DFT results

[r2SCAN] Li3PaO4 in #139: VB1–VB2 splitting = 0.94 eV
[r2SCAN] Nb6GaSb in #200: intraband plasma frequency = 3.44 eV, RMS Fermi velocity = 2.63 ×10⁵ m/s, ρλ = 12.0 ×10⁻¹⁶ Ω m², transport spin polarisation = -16 %
[r2SCAN+rVV10] AgCuZrTe3 in C2/m, (40-1) surface, ending in Te over Cu and Te, from the bulk band edges: surface electron affinity = 4.5 eV
[r2SCAN + spin-orbit coupling] BaAg2SiSeS3 in #1: Seebeck coefficient along the most conductive principal axis at 600 K without doping = -335 μV/K, Seebeck coefficient along the most conductive principal axis at 900 K without doping = -214 μV/K, Seebeck coefficient α without doping (second most conductive axis, T = 600 K) = -224 μV/K, Seebeck coefficient α without doping (second most conductive axis, T = 900 K) = -145 μV/K, S (undoped, third-best conducting axis, 600 K) = -206 μV/K, S (undoped, third-best conducting axis, 900 K) = -141 μV/K
[r2SCAN] Sc8In2Ga in #71: ΔEf = -0.3 eV/atom
[r2SCAN] Ca2GaGe2 in #127: λ_dip (reflectance) = 420 nm, reflectance at the dip = 47 %
[HSE06 + spin-orbit coupling] Sr3GeS4 in #31, positive charge carriers (holes): thermoelectric power at 900 K and a carrier density of 1e+18 cm⁻³ = 645 μV/K, thermoelectric power at 900 K and a carrier density of 1e+19 cm⁻³ = 447 μV/K, thermoelectric power at 900 K and a carrier density of 1e+20 cm⁻³ = 252 μV/K, thermoelectric power at 900 K and a carrier density of 1e+21 cm⁻³ = 88 μV/K
[DD-r2SCANH] InSnCrF6 in P3: largest single-site spin moment (m_max) = 2.902 Bohr magnetons